compound; symmetry; case; theory; result
Mg1 S2 Sc1; R-3m, #166; -; r2SCAN; "reflectivity for light of wavelength 450 nm 14 %; reflectivity for light of wavelength 550 nm 10 %; reflectivity for light of wavelength 633 nm 16 %; reflectivity for light of wavelength 650 nm 20 %"
Be2 Cd1 Te5 Zn2; I-42d, #122; -; r²SCAN+rVV10; volume 26.8 Å³ per atom
FeNi2Rh; P4/mmm; -; r2SCAN; "modulus of rigidity 103 GPa; elastic modulus (E) 267 GPa; lateral contraction ratio ν 0.30; mass density 9.65 g cm⁻³; K 218 GPa; universal elastic anisotropy index 1.2"
Nb1 Ta1 Ti1 W1; F-43m, #216; -; r2SCAN; "modulus of rigidity 51.0 GPa; elastic modulus (E) 140 GPa; lateral contraction ratio ν 0.38; mass density 12.3 g cm⁻³; K 192 GPa; universal elastic anisotropy index 0.13"
Ir1 Mn1 Rh2; I4/mmm, #139; -; r²SCAN with spin–orbit coupling; "μ_orb of Ir (spins ∥ c) 0.097 μB; orbital moment per Ir atom (M ∥ a) 0.098 μB"
B1 Hf2 Se1; R-3m, #166; -; r2SCAN; total DOS at the Fermi energy calculated with SOC 0.30 per eV per atom
Fe23 Gd3 Y3; R3m, #160; -; r2SCAN; "modulus of rigidity 64 GPa; elastic modulus (E) 162 GPa"
MnGeTeO6; P-31c; -; r²SCAN+U; "Mn 3d orbital occupancy per atom 5.1; manganese 3d band centre (filled states only, valence band top at zero) -1.77 eV; Ge 4s orbital occupancy per atom 0.6; germanium 4s band centre (filled states only, valence band top at zero) -8.32 eV; Ge 4p orbital occupancy per atom 0.9; germanium 4p band centre (filled states only, valence band top at zero) -5.34 eV"
gallium arsenate; Cmmm, #65; in the AlAsO4 lattice; TPSSh; calculated energy gap 2.79 eV
VCl3; P-1; -; r²SCAN+U+rVV10; "one-dimensional r.m.s. amplitude of vibration of vanadium atoms at 298 K 0.114 Å; one-dimensional r.m.s. amplitude of vibration of chlorine atoms at 298 K 0.132 Å"
Cu2 Pt1 Se4; Imma, #74; -; HSE06; calculated energy gap 0.00 eV
AuGaTe2; Ibam; -; r²SCAN+rVV10; "occupied Te 5s band centre relative to E_F -11.20 eV; Te 5p orbital occupancy per atom 4.2; occupied Te 5p band centre relative to E_F -2.87 eV"